| crystal | symmetry | theory | result |
|---|---|---|---|
| NiRu$_3$Sc$_4$ | P4/mmm | r²SCAN | main component V$_{zz}$ of the EFG tensor at Sc 0.69 ×10²¹ V/m²; quadrupole asymmetry parameter for scandium 0.84; size of the Sc NMR quadrupolar coupling C$_Q$ 3.69 MHz; highest Sc NQR frequency 0.731 MHz |
| Ba$_2$GePdRh | P4/nmm | r²SCAN | main component V$_{zz}$ of the EFG tensor at Ge -1.10 ×10²¹ V/m²; quadrupole asymmetry parameter for germanium 0.00; size of the Ge NMR quadrupolar coupling C$_Q$ 5.19 MHz; highest Ge NQR frequency 0.866 MHz |